When YScS3 (Pnma) (at 300 K) is calculated with r²SCAN, the κ$_{lat}$ is 2.3 W m⁻¹ K⁻¹, the monoisotopic lattice thermal conductivity is 2.3 W m⁻¹ K⁻¹, the lattice contribution to the thermal conductivity with 100 nm grains is 1.9 W m⁻¹ K⁻¹, the phonon thermal diffusivity is 1.3 mm²/s, the C$_V$ is 1.83 MJ/(m³ K) and the anharmonic phonon line width in % of frequency (heat-capacity-weighted average) is 2.5. We ran r2SCAN+SOC on intermetallic Fe$_6$CoPt (R$\bar{3}$m) and found that its orbital magnetic moment of cobalt with spins along c is 0.069 μB, its orbital magnetic moment of platinum with spins along c is 0.118 μB and its m$_{orb}$(Co) for M ∥ a is 0.070 μB. We ran r2SCAN+rVV10 and r2SCAN on MgCdZn2Te4 (I-42m) and found that its ⟨ħω_LO⟩ is 25 meV. When cesium tin sulfide (CsSnS$_3$) (P$\bar{1}$) (absolute temperature 300 K) is calculated with r2SCAN+rVV10, the κ$_L$ along a is 1.9 W m⁻¹ K⁻¹, the lattice thermal conductivity along the b axis is 0.69 W m⁻¹ K⁻¹ and the lattice thermal conductivity κ$_l$ in the c direction is 1.2 W m⁻¹ K⁻¹.